Calculated properties

Calculations on a neutral P vacancy (next to 3 Cu) in Ca2AuCuP2 in P-6m2 (24-atom cell, from the pure elements) with rev-vdW-DF2 (remark: doubtful: it includes the strain energy of another functional's geometry) yield an E_f of 3.66 eV.

With r2SCAN+rVV10, we obtain for a neutral Sb monovacancy (V(Sb)) in cubic ordered InSb0.25As0.75 in #215 (Sb-rich) an E_f of 2.52 eV.

With DFT-r2SCAN, we obtain for a neutral Au monovacancy (V(Au)) in tetragonal KAu3In4 in #123 (Au-rich) an E_f of 0.95 eV.

Calculations on a neutral O interstitial in Sr4CaAl9 in R-3m (28-atom cell, from the pure elements) with SCAN+rVV10 (remark: doubtful: it includes the strain energy of another functional's geometry) yield an E_f of -4.89 eV.

With DFT-r2SCAN, we obtain for a neutral S monovacancy (V(S)) in orthorhombic Cu2Cr3HfS8 in #53 (site 4h at 0 0.49 0.75, S-rich) an E_f of 2.11 eV.

Calculations on a neutral O monovacancy (V(O)) (site 3 of 4) in monoclinic Lu2ZnO4 in #12 (28-atom cell, from the pure elements) with r2SCAN+D3(BJ) yield an E_f of 4.90 eV.

With DFT-HSE06, we obtain for a neutral Sn monovacancy (V(Sn)) in cubic LiScPdSn in #216 (32-atom cell, from the pure elements) (remark: doubtful: it includes the strain energy of another functional's geometry) an E_f of 4.16 eV.

With DFT-PBEsol, we obtain for a neutral Te monovacancy (V(Te)) (site 2 of 2) in monoclinic Pb5HgTe6 in #12 (36-atom cell, from the pure elements) (remark: doubtful: the cell's symmetry or starting geometry may have kept it from a lower structure) an E_f of 1.30 eV.

With MS-B86bl, we obtain for a neutral Ca monovacancy (V(Ca)) in double perovskite Ca2OsInO6 (40-atom cell, from the pure elements) (remark: not the ground state; doubtful: it includes the strain energy of another functional's geometry) an E_f of 5.89 eV.

With DFT-HSE06, we obtain for a neutral Rh-on-Au antisite (site 2 of 2) in YRhAu2 in I-4m2 (32-atom cell, from the pure elements) (remark: doubtful: it includes the strain energy of another functional's geometry) an E_f of 0.66 eV.

With DFT-r2SCAN, we obtain for a neutral S vacancy in Ac2S3 in Pnma (S-rich) an E_f of 3.74 eV.

Calculations on a neutral Ga monovacancy (V(Ga)) in tetragonal LaPdGa2Al4 in #123 (32-atom cell, from the pure elements) with DFT-PBEsol (remark: doubtful) yield an E_f of 1.71 eV.